Simulation summary

PET-OMAD-S (machine-learned potential) gives Cu₃CTe (Pmmm) a unit cell volume of 74.16 Å³ and a number of formula units Z of 1.

SevenNet-0 (machine-learned potential) gives tin carbide (P6₃mc) a unit cell volume of 131.4 Å³ and a number of atoms in the cell of 8.

r²SCAN predicts that Tb₃Fe₂N₅ (terbium iron nitride) (Immm) has a cell volume V (Z = 2) of 247.2 Å³.

r²SCAN gives Ca3MgO4 (Pmmm) a unit cell volume of 102.0 Å³ and a number of atoms in the cell of 8.

r2SCAN+U predicts that CaFeP₂O₇ (P2₁/c) has a volume of the conventional unit cell of 523.2 Å³ and a number of formula units Z of 4.

GGA-PBEsol predicts that Co8Al (I4/mmm) has a cell volume of 190.8 Å³, a number of formula units Z of 2 and a volume per atom of 10.60 Å³.

r²SCAN gives the U-Co compound UCo₂ (Fd3̄m) a cell volume of 326.2 Å³, a number of atoms in the cell of 24 and a volume per atom of 13.59 Å³.

r²SCAN predicts that NaSr2O6I (R-3) has a cell volume (hexagonal axes) of 404.7 Å³, a number of atoms in the cell of 30 and a volume per atom of 13.49 Å³.

r²SCAN gives Cd₂Pt₃O₈ (cadmium platinum oxide) (C2/m) a volume of the conventional unit cell (26 atoms) of 304.5 Å³ and a volume per atom of 11.71 Å³.

r2SCAN+U predicts that LaCeTeF4 (R3m) has a unit cell volume (hexagonal axes) of 375.5 Å³, a number of formula units Z of 3 and a volume per atom of 17.88 Å³.

SevenNet-l3i5+D3(BJ) (machine-learned potential) gives caesium oxide (Pnnm) (remark: doubtful: it relaxed to a cell whose proportions differ from the given one's by over 8%) a unit cell volume of 197.4 Å³ and a number of formula units Z of 2.

SevenNet-0 (machine-learned potential) gives Pd₂Te₃ (palladium telluride) (R3̄m) a unit cell volume (hexagonal axes) of 741.4 Å³ and a number of atoms in the cell of 30.

r²SCAN predicts that BiCuF₆ (bismuth copper fluoride) (R3̄) has a unit cell volume (hexagonal axes, 24 atoms) of 344.2 Å³.

r²SCAN predicts that NaMnTe₂ (sodium manganese telluride) (P3̄m1) has a unit cell volume (Z = 1) of 108.6 Å³.

r²SCAN predicts that U6Fe16Si7 (Fm-3m) has a cell volume of 1683 Å³ and a number of atoms in the cell of 116.

r²SCAN gives Cs2Bi2O5 (P1) a unit-cell volume of 205.1 Å³, a number of atoms in the cell of 9 and a volume per atom of 22.79 Å³.

r²SCAN gives KSnTa₂O₆ (potassium tin tantalum oxide) (Fm3̄m) a unit cell volume (Z = 4) of 519.1 Å³.

r2SCANh gives orthorhombic tungsten telluride a unit cell volume of 333.2 Å³ and a number of formula units Z of 4.

r2SCAN+D3(BJ) predicts that trigonal tellurium has a conventional cell volume (3 atoms) of 102.5 Å³.

MACE-MPA-0 (machine-learned potential) predicts that Pb2AlTaO6 (Pmm2) has a unit cell volume (10 atoms) of 127.7 Å³.

GGA-PBEsol predicts that K₂Pt₄SeS₅ (Cm) has a volume of the unit cell of 554.5 Å³, a number of atoms in the cell of 24 and a volume per atom of 23.10 Å³.

HSE06+D3 gives ferroelectric sodium nitrite a cell volume of 102.2 Å³ and a number of atoms in the cell of 8.

SevenNet-0 (machine-learned potential) gives the Mo-Ni compound Mo₄Ni (Fmmm) a volume of the unit cell of 300.4 Å³ and a number of atoms in the cell of 20.

r²SCAN gives Zr₅Pb₃O (zirconium lead oxide) (P6₃/mcm) a unit-cell volume (Z = 2) of 369.0 Å³.